With r2SCAN+rVV10, we obtain for RbCaScS3 in P2_1/m, monoclinic a cell volume V (12 atoms) of 282.2 Å³.
With DFT-PBEsol, we obtain for SrCu2As2 in I4/mmm, tetragonal a cell volume V of 184.9 Å³, a number of atoms in the cell of 10 and a volume per atom of 18.49 Å³.
Calculations on Cs2Nb2OSe5 in P2_1, monoclinic with r2SCAN+rVV10 yield a cell volume V (20 atoms) of 621.2 Å³.
Calculations on RhPd in P-6m2, hexagonal with PET-OMat-S (machine-learned potential) yield a cell volume V (2 atoms) of 29.40 Å³.
Calculations on Ti2V3Ni in R-3m, rhombohedral with HSE12 yield a cell volume V (hexagonal axes) of 248.7 Å³ and a number of atoms in the cell of 18.
With rVV10, we obtain for Sn2CrMoS8 in P3m1, trigonal (remark: not the ground state; doubtful: two programs disagree under rVV10) a cell volume V (Z = 1) of 248.6 Å³.
Calculations on Al2VO4 in Pmmn with DFT-HSE06 yield a cell volume V (Z = 8) of 533.1 Å³.
With PET-OMat-S (machine-learned potential), we obtain for Ag3Cu3In2 in Pm, monoclinic a cell volume V of 132.9 Å³ and a number of atoms in the cell of 8.